RPBE run on Pt1 Sb1 Te1 (space group P2₁3, #198), compare: mixture finished: bandgap computed using the RPBE functional = 0.00 eV